Calculated properties

Compound  Space group  System  Method  Result
Ba(SCN)Cl·H2O  Pnma  -  r²SCAN+rVV10  bulk elastic modulus 29 GPa
monoclinic Y<sub>3</sub>BiTe<sub>2</sub>(100) slab  #12  slab thickness = 12.3 Å  r²SCAN+SOC  WF 3.19 eV